Task: estimate the r2SCAN result for Mn5Co6Ga (Cmmm).
Answer: net moment 20.05 μB per formula unit

Task: estimate the r2SCAN+rVV10 result for tetragonal TlPb2BiTe4 (P4/mmm, #123).
Answer: net moment 0.00 μB per formula unit

Task: estimate the HSE06 result for CsTlAl2O4 (F-43m).
Answer: net moment 0.00 μB per formula unit

Task: estimate the r2SCAN result for Ca(BF4)2 (I-4m2).
Answer: net moment 0.00 μB per formula unit

Q: What does HSE06 give for triclinic Ca2LaRuO6 (P-1, #2) (remark: not the ground state)?
A: The net moment is 3.0 μB per formula unit.

Q: What does r2SCAN give for triclinic GdZrTeI5 (P1, #1)?
A: The net moment is 7.00 μB per formula unit.

Q: What does r2SCAN+rVV10 give for orthorhombic CsCoSe2 (Immm, #71)?
A: The net moment is 0.00 μB per formula unit.

Q: What does r2SCAN give for MgPo (F-43m)?
A: The net moment is 0.00 μB per formula unit.

Q: What does r2SCAN give for orthorhombic Cs2Ag2Cd (Immm, #71)?
A: The net moment is 0.00 μB per formula unit.

Task: estimate the r2SCAN result for orthorhombic HfCrN (Cmmm, #65) (remark: another spin order may be lower).
Answer: net moment 1.72 μB per formula unit

Q: What does r2SCAN give for monoclinic Zn2Ga2S5 (P2_1, #4)?
A: The net moment is 0.00 μB per formula unit.

Task: estimate the r2SCAN+rVV10 result for triclinic SiP2OF2 (P-1, #2).
Answer: net moment 0.00 μB per formula unit

Task: estimate the r2SCAN result for hexagonal manganese carbodiimide (P-6m2, #187).
Answer: net moment 0.00 μB per formula unit

Task: estimate the PBEsol result for hexagonal Fe2SbTe (P-6m2, #187) (remark: other calculations of this phase find no net moment).
Answer: net moment 2.29 μB per formula unit

Task: estimate the PBEsol result for cubic perovskite strontium ferrate(IV).
Answer: net moment 3.39 μB per formula unit

Q: What does HSE06 give for monoclinic Li3FeAl2O6 (C2/m, #12) (remark: the magnetic order is undecided)?
A: The net moment is 0.00 μB per formula unit.